At the hybrid DFT (HSE06) level, the point defect Au$_{\mathrm{Ir}}$ in IrGe$_4$ (space group #152) (site fraction 1/6) shows a ΔE$_{sub}$ of 2.20 eV.